At the r²SCAN level, InGa2Sn (space group Pmmn) shows a free-carrier plasma energy without interband screening of 8.89 eV, a smallest principal value of unscreened ħω_p of 7.85 eV, a lowest bulk plasmon energy of 12.80 eV, a localised surface plasmon Q factor (−ε_1/ε_2) for 633 nm light of 1.8, an α_s (opaque sample) of 12 % and a daylight transmission at 10 nm thickness of 12 %.
According to r²SCAN+rVV10, R-3m Ca2PI(0001) on P42/nmc HfO2(101) has an ideal work of separation (W_sep) of 0.183 J m⁻², a minimum atom–atom distance between film and substrate of 3.16 angstrom and an interface dipole potential of -0.462 eV.